formula  space group  system  method  donor ionisation energy EC − ED calculated with HSE06 [eV]  EA − E_VBM of the defect (HSE06) [eV]  HSE06-calculated depth ΔE of the deepest defect level from the closer of Ec and Ev [eV]
LaInF6  P21/m  interstitial H  the study of a defect in HSE06 (on r2SCAN's structures)  1.72  5.65  1.72
K2O2Zn  Ibam  N(O)  the study of a defect in HSE06 (on r2SCAN+rVV10's structures)  3.21  2.50  1.31